DFT results

Ga₇P₅Sb₂ (R3m, no. 160), -0.75% (10-10) biaxial strain; DFT-PBEsol; strain along the (10-10) plane normal 0.617 %